Sn<sub>3</sub>CoY<sub>3</sub> in C2/m by r2SCAN → unit cell volume (Z = 4) 693.0 Å³
Hf4ZrSc3Si4Ge4 in Cm by PBEsol → unit cell volume 561.7 Å³, number of formula units Z 2
LaCoSn2 in P4/nmm by r2SCAN+rVV10 → unit cell volume 189.4 Å³, number of atoms in the cell 8
CoSnGe in F-43m by PBEsol → unit cell volume (Z = 4) 202.4 Å³, volume per atom 16.87 Å³
MgSiB4 in P6/mmm by mBEEF → unit cell volume 53.37 Å³, number of formula units Z 1, volume per atom 8.896 Å³
In<sub>4</sub>Ni<sub>3</sub> in C2/m by r2SCAN → unit cell volume (14 atoms) 250.3 Å³, volume per atom 17.88 Å³
O₇ReSbZn in P3̄ by r2SCAN+rVV10 → unit cell volume 268.8 Å³, number of formula units Z 2
CsK2NaGe2Si2 in Pnma by r2SCAN → unit cell volume 1055 Å³, number of atoms in the cell 32, volume per atom 32.96 Å³
RbMgAsCl6 in P312 by PET-OMAD-S (machine-learned potential) → unit cell volume (9 atoms) 264.4 Å³
Zn<sub>2</sub>GeS<sub>4</sub> in I-42m by LDA → unit cell volume (14 atoms) 277.0 Å³
Ga4SbAs3 in P-43m by GFN1-xTB (tight binding) → unit cell volume 202.6 Å³, number of formula units Z 1
KBi2 in Fd-3m by TPSS → unit cell volume 878.7 Å³, number of formula units Z 8
Cs₂F₄Zn in I4/mmm by r2SCAN+rVV10 → unit cell volume (14 atoms) 256.6 Å³
PdCs<sub>2</sub>Se<sub>2</sub> in Cmc2<sub>1</sub> by r2SCAN+rVV10 → unit cell volume (Z = 4) 656.0 Å³
CsCl-type ruthenium aluminide by r2SCAN → unit cell volume (2 atoms) 26.67 Å³, volume per atom 13.33 Å³
MnGa4 in Im-3m by MACE-MPA-0 (machine-learned potential) → unit cell volume (10 atoms) 179.0 Å³, volume per atom 17.90 Å³
CsMgBi in P4/nmm by r2SCAN → unit cell volume 232.1 Å³, number of formula units Z 2, volume per atom 38.69 Å³
AgLiGeS<sub>3</sub> in P2<sub>1</sub> by PBE → unit cell volume (Z = 2) 262.3 Å³, volume per atom 21.86 Å³
Na2O in Fm-3m by PBE → unit cell volume 175.0 Å³, number of atoms in the cell 12, volume per atom 14.59 Å³
ScCo6InN2 in P4/mmm by PBEsol → unit cell volume (10 atoms) 108.6 Å³
L10 NiFe by PBE → unit cell volume (2 atoms) 22.74 Å³
Ga<sub>2</sub>Ni<sub>4</sub>ScY in P-6m2 by HSE06 → unit cell volume 122.6 Å³, number of formula units Z 1
ordered Mg<sub>0.5</sub>Cd<sub>0.25</sub>Zn<sub>0.25</sub>Te in Pmm2 by HSE06 → unit cell volume 262.6 Å³, number of atoms in the cell 8, volume per atom 32.83 Å³
V4C2SnPb in P-6m2 by HSE06 → unit cell volume 109.5 Å³, number of formula units Z 1